| compound | symmetry | case | method | remark | cleavage energy [J/m²] |
|---|---|---|---|---|---|
| Sb2SSeTe | R3m | sheet, 1 layer | PBE+D3(BJ) | - | 0.4 |
| ZnCl2 (zinc chloride) | P42/nmc | two-dimensional crystal, thickness of 2 layers | vdW-DF-cx | - | 0.3 |
| WPBr | R3m | two-dimensional crystal, thickness of 2 layers | PET-OMAD-S+D3(BJ) (machine-learned potential) | - | 1.1 |
| Fe2PBr | P4mm | sheet, 3 layers | PBE+D3(BJ) | - | 0.6 |
| Ga2SeS | P63mc | two-dimensional crystal, thickness of 2 layers | r2SCAN+D3(BJ) | - | 0.3 |
| 2H-WS2 | P63/mmc | sheet, 1 layer | DFT-LDA | - | 0.2 |
| WSSe | Pm | sheet, 1 layer | r2SCAN+D3(BJ)-ATM | - | 0.4 |
| BiSbSeTe2 | R3m | sheet, 1 layer | PET-OMat-S+D3(BJ) (machine-learned potential) | - | 0.4 |
| MoSeTe | P63mc | sheet, 2 layers | rev-vdW-DF2 | - | 0.4 |
| Al2TeSe | R3m | two-dimensional crystal, thickness 1 layer | PET-OMAD-S+D3(BJ) (machine-learned potential) | - | 0.5 |
| AuScSSe | P3m1 | two-dimensional crystal, thickness of 2 layers | PBE+D3(BJ) | - | 0.4 |
| HfTe2 (hafnium ditelluride) | P-3m1 | two-dimensional crystal, thickness 1 layer | PBE+D3(BJ) | - | 0.5 |
| Sc2Ge2S5 | P-3m1 | two-dimensional crystal, thickness of 2 layers | rev-vdW-DF2 | - | 0.3 |
| Ge2CO2 | I-4m2 | two-dimensional crystal, thickness of 3 layers | PBE+D3(BJ) | - | 0.4 |
| In3GaSe4 | Cm | two-dimensional crystal, thickness 1 layer | PBE+D3(BJ) | - | 0.3 |
| SnSSe | Pmn21 | sheet, 2 layers | PET-OMat-S+D3(BJ) (machine-learned potential) | - | 0.4 |
| GeC | P63/mmc | sheet, 4 layers | rev-vdW-DF2 | - | 0.3 |
| WSTe | R3m | sheet, 2 layers | r2SCAN+D3(BJ) | - | 0.6 |
| In2SeS | R3m | sheet, 4 layers | PET-OMat-S+D3(BJ) (machine-learned potential) | - | 0.3 |
| Ti2CTe2 | I4/mmm | two-dimensional crystal, thickness of 2 layers | rVV10 | - | 0.5 |
| In2GaSe2S | Cm | two-dimensional crystal, thickness 1 layer | PBE+D3(BJ) | - | 0.3 |
| HfSnS4 | C2/m | sheet, 1 layer | PBE+D3(BJ) | - | 0.3 |
| B2O3 (boron oxide) | R-3c | two-dimensional crystal, thickness of 3 layers | rev-vdW-DF2 | - | 0.3 |
| Al2SeS | P3m1 | two-dimensional crystal, thickness of 2 layers | DFT-LDA | - | 0.1 |
| BiScSTe2 | R3m | two-dimensional crystal, thickness 1 layer | PBE+D3(BJ) | - | 0.6 |
| MgAl2H8 (magnesium alanate) | P-3m1 | two-dimensional crystal, thickness of 2 layers | SevenNet-0+D3(BJ) (machine-learned potential) | - | 0.4 |
| BN (boron nitride) | P-6m2 | two-dimensional crystal, thickness of 3 layers | DFT-LDA | - | 0.2 |
| LiTa2S4 | P-3m1 | sheet, 1 layer | PBE+D3(BJ) | - | 0.6 |
| MoReS4 | Cm | sheet, 2 layers | PBE+D3(BJ) | - | 0.6 |
| WMoS3Se | Cm | two-dimensional crystal, thickness of 2 layers | r2SCAN+D3(BJ) | - | 0.5 |
| ε-indium monoselenide | P-6m2 | two-dimensional crystal, thickness 1 layer | PET-MAD-S 1.6+D3(BJ) (machine-learned potential) | - | 0.3 |
| Al2PbGeI2 | P3m1 | sheet, 2 layers | DFT-LDA | doubtful | 0.2 |